Simulation summary

With the RPA on two polymorphs, we obtain for NbO2F [Cc] a random-phase approximation (RPA) correction to the energy with respect to the initial structure of 0.0 meV/atom and a RPA energy relative to the starting structure of 0.0 meV/atom.